We ran r2SCAN meta-GGA on CuNi6S8 (copper nickel sulfide) (R-3) and found that its states at the Fermi level per eV per atom of its element (Cu 3d) is 0.081, its states at the Fermi level per eV per atom of its element (Ni 3d) is 0.36 and its states at the Fermi level per eV per atom of its element (S 3p) is 0.26.
We ran r2SCAN meta-GGA on the Nb-Ru-Pd compound NbRuPd2 (Pmma) and found that its states at the Fermi level per eV per atom of its element (Nb 4d) is 0.64, its states at the Fermi level per eV per atom of its element (Ru 4d) is 0.75 and its states at the Fermi level per eV per atom of its element (Pd 4d) is 0.32.
When the Fe-Ni-Pt compound Fe3Ni12Pt (P4/mmm) is calculated with r2SCAN meta-GGA, the states at the Fermi level per eV per atom of its element (Fe 3d) is 0.29, the states at the Fermi level per eV per atom of its element (Ni 3d) is 0.73 and the states at the Fermi level per eV per atom of its element (Pt 5d) is 0.80.
When EuOs2P2 (europium osmium phosphide) (I4/mmm) is calculated with r2SCAN meta-GGA, the states at the Fermi level per eV per atom of its element (Eu 5d) is 0.26, the states at the Fermi level per eV per atom of its element (Eu 4f) is 0.59, the states at the Fermi level per eV per atom of its element (Os 5d) is 0.40 and the states at the Fermi level per eV per atom of its element (P 3p) is 0.20.